{"formula": "ordered Ga0.5Al0.5P", "sg": "P-4m2", "case": "substitutional Ni impurity at the Ga site (Ni_Ga)", "xc": "HSE06", "charge-state transition level (0/−1) referenced to the VBM [eV]": 0.67, "charge-state transition level (0/−1) under the CBM [eV]": 1.62, "charge-state transition level (−1/−2) referenced to the VBM [eV]": 1.99, "charge-state transition level (−1/−2) under the CBM [eV]": 0.30}
{"formula": "FrLi3S2", "sg": "P-3m1", "case": "under biaxial strain of +1% in the (10-10) plane", "xc": "r2SCAN", "lowest optical phonon frequency at Γ (imaginary shown as negative) [cm-1]": -42.96, "mean electronic dielectric constant ε_∞": 2.756, "orientationally averaged refractive index in the long-wavelength limit": 1.660}
{"formula": "CsReCl6", "sg": "C2/c", "xc": "r2SCAN+rVV10", "magnitude of the Re spin magnetic moment with spin-orbit coupling [Bohr magnetons]": 1.18, "total spin magnetic moment with spin-orbit coupling [μB per formula unit]": 1.94}
{"formula": "VMn4Co10Si5", "sg": "R-3m", "xc": "r2SCAN", "elastic constant C11 [GPa]": 425, "elastic constant C12 [GPa]": 151, "elastic constant C13 [GPa]": 125, "elastic constant C33 [GPa]": 454, "elastic constant C44 [GPa]": 112, "elastic constant C14 [GPa]": -35.0}
{"formula": "MgZr3N", "sg": "Cmcm", "case": "neutral Zr vacancy (15-fold site), 30-atom cell", "xc": "OFR2", "N(E) within ~0.4 eV of E_F [states/eV per atom]": 0.708}
{"formula": "ordered Ta1.5Nb0.5WRu", "sg": "Pmm2", "xc": "PET-OMat-S (machine-learned potential)", "lowest optical phonon frequency at Γ (imaginary shown as negative) [cm-1]": 103.5}
{"formula": "Mg7Ga", "sg": "Fm-3m", "xc": "r2SCAN", "bulk modulus K [GPa]": 42}
{"formula": "SrNi2Pt3", "sg": "P6/mmm", "xc": "r2SCAN", "bare intraband plasma frequency ħω_p [eV]": 3.66, "lowest bare plasma energy over all polarisations [eV]": 3.05, "localised surface plasmon Q factor (−ε_1/ε_2) for 633 nm light": 0.43, "opaque-surface solar absorptance α_sol [%]": 33, "light transmittance τ_v of a 10 nm layer [%]": 21, "width of the hyperbolic frequency range [eV]": 0.00}
{"formula": "ThNi2Si2", "sg": "I4/mmm", "case": "(001) facet, top layer a half-occupied layer of Th, then Si", "xc": "r2SCAN", "average surface stress (f_xx + f_yy)/2 (positive in tension) [N/m]": 1.5}
{"formula": "Zr3Co4Al8", "sg": "Fm-3m", "xc": "r2SCAN", "remark": "the magnetic order is undecided", "maximum atomic magnetic moment μ_max [Bohr magnetons]": 0.30, "saturation magnetic polarisation J_s [T]": 0.01, "abs(P(E_F)) [%]": 14, "energy of the lowest non-ferromagnetic order relative to the ferromagnetic state [meV per magnetic atom]": 0.0}
{"formula": "Sr2YTe3", "sg": "C2/m", "xc": "r2SCAN+rVV10", "mean atomic volume [Å³ per atom]": 33.6}
{"formula": "KBa2AcS4", "sg": "P2/m", "xc": "r2SCAN+rVV10 shifted to the HSE06 gap", "refractive index at 42° from [001] at a wavelength of 589 nm": 2.19, "refractive index along the b axis at 589 nm": 2.21, "index of refraction at 589 nm along a principal axis tilted 23° from a": 2.26}
{"formula": "RbAg2AuSe2", "sg": "C2/m", "xc": "r2SCAN", "hole effective mass (harmonic mean over directions) [mₑ]": 0.533}
{"formula": "Zn3Al2Te6", "sg": "R3", "xc": "r2SCAN+rVV10", "maximum phonon frequency [cm-1]": 336, "frequency of the uppermost LO branch as q → 0 [cm-1]": 324, "phonon band centre [cm-1]": 147, "T_D derived from the average phonon frequency [K]": 283, "largest gap in the phonon spectrum [cm-1]": 72, "energy of zero-point lattice vibrations [meV/atom]": 27.4}
{"formula": "Im-3m Na(110) on Cmcm Hf3AlN(001), fit 3", "xc": "r2SCAN+rVV10", "interface separation energy [J m-2]": 1.06, "shortest film–substrate distance [Å]": 3.01, "ΔΦ (Na relative to Hf3AlN) [eV]": -1.07}
{"formula": "RbOsO4F", "sg": "C2/m", "xc": "r2SCAN shifted to the HSE06 gap", "index of refraction at 589 nm along a principal axis tilted 8° from a": 1.76, "refractive index along the b axis at 589 nm": 1.77, "refractive index at 589 nm for light polarized nearly perpendicular to the ab plane": 1.78}
{"formula": "Cd2Ru(CN)6", "sg": "P-31m", "case": "at 300 K", "xc": "r2SCAN", "percentage ratio of third-order to harmonic forces under classical thermal sampling": 15}
{"formula": "ZrNb2Si3Ge3", "sg": "C2", "xc": "rev-vdW-DF2", "remark": "doubtful: it includes the strain energy of another functional's geometry", "E_f [eV atom⁻¹]": -0.48}
{"formula": "LiCe2TiO6", "sg": "P2_1/c", "xc": "r2SCAN+U", "electron occupation of the 5d subshell per cerium atom": 1.3, "VBM-referenced center of mass of the occupied Ce 5d partial DOS [eV]": -4.51, "electron occupation of the 4f subshell per cerium atom": 0.9, "VBM-referenced center of mass of the occupied Ce 4f partial DOS [eV]": -1.45, "electron occupation of the 3d subshell per titanium atom": 1.9, "VBM-referenced center of mass of the occupied Ti 3d partial DOS [eV]": -4.70}
{"formula": "Y2GaAlGe", "sg": "Pmmn", "xc": "r2SCAN", "average Bader volume of Y [Å³]": 17.0, "average Bader volume of Ga [Å³]": 31.8, "average Bader volume of Al [Å³]": 14.5, "average Bader volume of Ge [Å³]": 35.7}
{"formula": "Ca6PtAg", "sg": "Amm2", "xc": "r2SCAN", "elastic constant C11 [GPa]": 44.9, "elastic constant C12 [GPa]": 21.5, "elastic constant C13 [GPa]": 14.8, "elastic constant C22 [GPa]": 45.7, "elastic constant C23 [GPa]": 23.7, "elastic constant C33 [GPa]": 33.9}
{"formula": "Cs2AgI", "sg": "R3m", "xc": "B3PW91", "computed direct gap E_g,dir [eV]": 2.864}
{"formula": "TiFeRuGe", "sg": "F-43m", "xc": "r2SCAN", "E_hull [meV/atom]": 84, "cohesive energy E_c [eV atom⁻¹]": 5.37, "mass density [g/cm³]": 8.94}
{"formula": "CaCuBi", "sg": "P-62m", "xc": "r2SCAN", "lattice parameter along the a axis [Å]": 7.314, "lattice constant c [Å]": 4.588, "mass density [g/cm³]": 7.326, "mean nearest-neighbor separation [Å]": 2.960, "min. internuclear distance [Å]": 2.858}
{"formula": "SrPt2Al", "sg": "R-3m", "case": "(0001) facet, top layer a half-occupied layer of Al, then Sr", "xc": "r2SCAN", "E_surf [J m-2]": 0.92}
{"formula": "ordered Sb2Se1.5S1.5", "sg": "Pmc2_1", "case": "neutral Se vacancy (V_Se), 2a site (0, 0.38, 0.53), Se-rich conditions", "xc": "r2SCAN+rVV10", "formation enthalpy [eV]": 1.62}
{"formula": "Ti5Mo4Zn", "sg": "P4/mmm", "xc": "r2SCAN", "ε_2 at 3 eV excluding the intraband (Drude) term": 19, "ε_2 at 5 eV excluding the intraband (Drude) term": 12}
{"formula": "ordered Cs0.25K0.75Cl2F", "sg": "I4/mmm", "xc": "HSE06", "computed direct gap E_g,dir [eV]": 4.307, "hole effective mass (harmonic mean over directions) [mₑ]": 2.486}
{"formula": "TaVCrRu", "sg": "F-43m", "xc": "r2SCAN", "reflectivity at 450 nm [%]": 63, "reflectivity at 550 nm [%]": 62, "reflectivity at 633 nm [%]": 64, "reflectivity at 650 nm [%]": 65}
{"formula": "Mn3Ir2Al", "sg": "Fd-3m", "case": "(331) facet", "xc": "r2SCAN", "E_surf [J m-2]": 1.89}
{"formula": "ZnInF6", "sg": "R-3", "case": "+1.8% shear strain between [0001] and [1-100]", "xc": "PBEsol", "lowest optical phonon frequency at Γ (imaginary shown as negative) [cm-1]": 92.49}
{"formula": "zircon-type YAsO4", "case": "As vacancy (V_As)", "xc": "r2SCAN with HSE06 band edges", "remark": "further charges may be stable", "charge-state transition level (+1/0) referenced to the VBM [eV]": 3.06, "charge-state transition level (+1/0) under the CBM [eV]": 3.06, "charge-state transition level (0/−1) referenced to the VBM [eV]": 3.39, "charge-state transition level (0/−1) under the CBM [eV]": 2.72, "charge-state transition level (−1/−3) referenced to the VBM [eV]": 3.98, "charge-state transition level (−1/−3) under the CBM [eV]": 2.14}